compound	symmetry	functional	remark	result
Na<sub>2</sub>LiF<sub>6</sub>	P321	SevenNet-0 (machine-learned potential)	-	volume of the conventional unit cell 110.4 Å³; number of formula units Z 1
In<sub>2</sub>IrLi	Fm-3m	DFT (PBE)	-	volume of the conventional unit cell 278.1 Å³; number of formula units Z 4; volume per atom 17.38 Å³
Pt<sub>3</sub>Mn<sub>2</sub>	I4/mmm	DFT (PBEsol)	not the ground state	unit cell volume 143.9 Å³; number of formula units Z 2
HfTiO4	R-3m	DFT (r2SCAN)	-	unit-cell volume (hexagonal axes) 179.0 Å³; number of atoms in the cell 18
ZnAs<sub>2</sub>Te	R3m	r²SCAN+D3(BJ)	-	volume of the unit cell (hexagonal axes, Z = 3) 296.4 Å³; volume per atom 24.70 Å³
Sc<sub>3</sub>YCNS<sub>2</sub>	C2/m	hybrid DFT (HSE06)	-	unit cell volume (Z = 4) 498.7 Å³
VNaO<sub>3</sub>	Cc	DFT (r2SCAN)	-	cell volume (20 atoms) 220.0 Å³
Zn6SSe2Te3	Pm	DFT (LDA)	-	unit-cell volume (12 atoms) 291.3 Å³; volume per atom 24.28 Å³
SnPdS<sub>4</sub>	P2/m	r²SCAN+rVV10	-	conventional cell volume (Z = 1) 123.7 Å³
Ir<sub>2</sub>CoO<sub>4</sub>	Fd-3m	r²SCAN+U	-	unit cell volume (56 atoms) 646.2 Å³; volume per atom 11.54 Å³
Sn2Ge7Si3	P3m1	DFT (r2SCAN)	-	unit cell volume (Z = 1) 287.8 Å³
Ge<sub>3</sub>Pb<sub>3</sub>C<sub>2</sub>	Pmm2	r²SCAN+SOC	-	cell volume V (Z = 1) 173.3 Å³
Fe<sub>4</sub>I<sub>2</sub>Cl<sub>13</sub>	P-1	r²SCAN+rVV10	-	cell volume V 483.0 Å³; number of formula units Z 1
F6 Li1 N1 Rb2	Fm-3m	hybrid DFT (HSE06)	-	unit cell volume (40 atoms) 528.8 Å³
Pt<sub>4</sub>Co<sub>8</sub>Ge<sub>5</sub>	I4/m	DFT (PBE)	-	volume of the conventional unit cell 453.6 Å³; number of formula units Z 2; volume per atom 13.34 Å³
beta-SiC	-	B3LYP	-	volume of the unit cell (8 atoms) 83.76 Å³